Computed values

DFT-r2SCAN predicts that CaLa₂GeO₆ (space group R3̄) has an electron effective mass of 7.70 electron masses.
DFT-r2SCAN gives Ra₂AcSbO₆ (space group R3̄) an electron effective mass of 0.33 electron masses.